Simulation summary

## (20-21) Co3W surface (P-6m2, hexagonal)
r²SCAN results
γ_surf: 2.09 J/m2

## TiCrAs2 (P-3m1), (0001) surface, ending in half a plane of Cr over As
r²SCAN results
γ_surf: 1.80 J/m2

## (111) Mn3Os13 surface (Amm2, orthorhombic)
r²SCAN results
γ_surf: 2.63 J/m2

## (11-21) AlCuY surface (P-62m, hexagonal)
r²SCAN results
γ_surf: 1.38 J/m2

## (101) InP3Sr3 surface (Pnma, orthorhombic)
r²SCAN results
γ_surf: 0.65 J/m2

## Ho2FeAl3 (R-3m), (12-32) surface
r2SCAN+rVV10 results
γ_surf: 1.73 J/m2

## NaLuPt6Au2B2 (P6/mmm), (10-11) surface
r²SCAN results
γ_surf: 1.39 J/m2

## Mo4N3 (P63/mmc), (10-11) surface
r²SCAN results
γ_surf: 2.48 J/m2

## (10-13) AlN2Nb surface (P63/mmc, hexagonal)
r²SCAN results
γ_surf: 2.82 J/m2

## (10-10) Ni2Sc3Zn3 surface (P-62m, hexagonal), nonmagnetic calculation
r²SCAN results
γ_surf: 1.53 J/m2

## YNiGa (Pnma), (100) surface, no spin
r²SCAN results
γ_surf: 1.52 J/m2

## (100) L10 AgPd surface
r²SCAN results
γ_surf: 1.39 J/m2

## SiO2 (Ibam), (011) surface, ending in O over Si
r²SCAN results
γ_surf: 2.39 J/m2
observed: SiO2 (amorphous): mean surface energy 0.26 J/m² (296 K, total surface energy (enthalpy), heat of solution)

## (103) LiORb surface (Pnma, orthorhombic)
r2SCAN+rVV10 results
γ_surf: 0.46 J/m2

## (110) Ba2Pt8Rb surface (Cm, monoclinic)
r²SCAN results
γ_surf: 1.02 J/m2

## (110) HfLi2MnO4 surface (P4122, tetragonal)
r2SCAN+U results
γ_surf: 0.93 J/m2